With DFT (r2SCAN), we obtain for Lu2N (space group P-3m1) (with the lattice vectors of Y2N) a ρ(300 K) of 61.4 μΩ·cm.
With MS2, we obtain for Pd3Si (space group Pnma) an E_f of -0.56 eV per atom. In the lab, it shows a formation enthalpy of -252.3 kJ/mol.